DFT results

Task: estimate the r2SCAN+U result for Ra₂CuP₂O₈ in No. 12.
Answer: formation energy -2.72 eV/atom

Task: estimate the DFT-r2SCAN result for Pd₃Ca₄Si in No. 25.
Answer: formation energy -0.65 eV/atom

Q: What does DFT-PBEsol give for CdAg₂GeTe₄ in No. 121?
A: The formation energy is -0.11 eV/atom.

Task: estimate the DFT-r2SCAN result for LaLi₄Sb₃O₈ in No. 107.
Answer: formation energy -1.94 eV/atom

Task: estimate the DFT-r2SCAN result for Au₂Ag₅ in No. 15.
Answer: formation energy -0.05 eV/atom

Q: What does DFT-r2SCAN give for Bi₂YNa₂Cs in No. 57?
A: The formation energy is -0.72 eV/atom.

Q: What does PET-OMat-S (machine-learned potential) give for AuGeBi in No. 156 (remark: doubtful: it relaxed to a cell whose proportions differ from the given one's by over 8%)?
A: The formation energy is 0.05 eV/atom.

Q: What does DFT-r2SCAN give for InAgAu₂ in No. 225?
A: The formation energy is -0.14 eV/atom.

Q: What does DFT-r2SCAN give for GaRuCo₂Sc₄ in No. 166?
A: The formation energy is -0.49 eV/atom.

Task: estimate the DFT-r2SCAN result for Pd₃SrP₂ in No. 12.
Answer: formation energy -0.82 eV/atom

Q: What does r2SCAN+rVV10 give for Au₄BaAs₂ in No. 12?
A: The formation energy is -0.34 eV/atom.

Task: estimate the DFT-r2SCAN result for UHg₂PbO₆ in No. 148.
Answer: formation energy -1.67 eV/atom